C₃N₆Y₂ (No. 12), Y vacancy defect by r2SCAN with HSE06 band edges (remark: further charges may be stable) -> emission width at 300 K (electron capture at charge -2) 0.50 eV
GaMg₈Rh₂ (No. 12) by r2SCAN -> colour CIELAB (L*) 85, colour CIELAB (a*) -1, colour CIELAB (b*) 2, colour CIELAB (C*) 2
Nb₂O₆Sn (No. 146), electrons in the conduction band by HSE06 + spin-orbit coupling (remark: The electrons are so heavy that they may hop rather than move in bands, which the calculation assumes) -> Seebeck coefficient at 900 K (doping 1e+18 per cm³) -783 μV/K, Seebeck coefficient at 900 K (doping 1e+19 per cm³) -584 μV/K, Seebeck coefficient at 900 K (doping 1e+20 per cm³) -386 μV/K, Seebeck coefficient at 900 K (doping 1e+21 per cm³) -185 μV/K
F₆Tl₂U (No. 71) by r2SCAN+U -> mean Bader basin volume (Tl) 29.8 Å³, mean Bader basin volume (U) 16.4 Å³, mean Bader basin volume (F) 15.2 Å³